Calculated properties

When amorphous silica with a Ti<sub>3</sub>Ta overlayer is calculated with r2SCAN with HSE06 band edges (remark: a learned potential made the glass; doubtful), the Schottky barrier to the valence band is 5.395 eV.